At the MACE-MPA-0+D3(BJ) (machine-learned potential) level, MgCd$_2$ZnSe$_4$ (#8) shows a conventional cell volume of 426.3 Å³ and a number of formula units Z of 2.
At the r²SCAN level, Ca3AuN (Pm-3m) shows a volume of the unit cell of 111.0 Å³ and a number of atoms in the cell of 5.
According to r²SCAN, WOsB$_4$ (#187) has a unit-cell volume (Z = 1) of 55.44 Å³.
According to r2SCAN+U, LiNi2O4 (P2/m) has a unit cell volume of 66.15 Å³ and a number of formula units Z of 1.